{"formula": "Sr2As", "sg": "P2_1/c, No. 14", "xc": "r2SCAN+rVV10", "unit-cell volume (Z = 4) [Å³]": 435.0}
{"formula": "TlVO2(SeO3)", "sg": "Pna21", "xc": "r²SCAN", "unit-cell volume [Å³]": 490.2, "number of atoms in the cell": 32}
{"formula": "KInBi", "sg": "P4/nmm, No. 129", "xc": "r2SCAN+rVV10", "unit-cell volume [Å³]": 224.1, "number of atoms in the cell": 6, "volume per atom [Å³]": 37.35}
{"formula": "Ag9FeO10", "sg": "C2/m, No. 12", "xc": "r2SCAN+U", "conventional cell volume [Å³]": 521.2, "number of formula units Z": 2}
{"formula": "wurtzite zinc sulfide", "sg": "P6_3mc, No. 186", "xc": "GGA-PBE", "volume of the unit cell (4 atoms) [Å³]": 80.72}
{"formula": "ZrCd2Al", "sg": "Fm-3m, No. 225", "xc": "GGA-PBEsol", "cell volume [Å³]": 313.5, "number of formula units Z": 4}
{"formula": "Pt5Ga2", "sg": "P4/mmm, No. 123", "xc": "GGA-PBE", "unit cell volume [Å³]": 113.1, "number of formula units Z": 1}
{"formula": "ordered Sc0.4In0.4Ga0.2N", "sg": "Cm, No. 8", "xc": "GGA-PBEsol", "unit-cell volume (20 atoms) [Å³]": 228.0}